Simulation summary

Within HSE06+D3, C12H4F4Cl2Se2 in P-1 (-1% axial strain in the [010] direction) is found to have a d_max from C to its first coordination shell of 1.392 Å and a ⟨ε⊥⟩ of 0.485 %.